Computed values

Mg2ZnGa (I4/mcm, tetragonal), (001) face by r²SCAN -> work function 4.0 eV
MgOsF6 (R-3) by r²SCAN -> field gradient Vzz (Mg) -0.59 ×10²¹ V/m², field gradient's asymmetry (Mg) 0.31, quadrupole coupling size (Mg) 2.85 MHz, highest NQR line (Mg) 0.839 MHz, field gradient Vzz (F) 15.0 ×10²¹ V/m², field gradient's asymmetry (F) 0.22
Mg2AgO6I (R3, rhombohedral), ordered R3 structure with 100% unlike-atom pairs by N12-SX -> calculated band gap 2.3 eV
amorphous B–C–N (26 at.% B, 65 at.% C and 9 at.% N, mass density 2.812 g cm⁻³) by r2SCAN+rVV10 (remark: a learned potential made the glass) -> Cahill-Pohl minimum thermal conductivity at 300 K 1.9 W/(m K), Cahill-Pohl minimum thermal conductivity at high temperature 4.6 W/(m K), longitudinal speed of sound 13.8 km/s, transverse speed of sound 8.16 km/s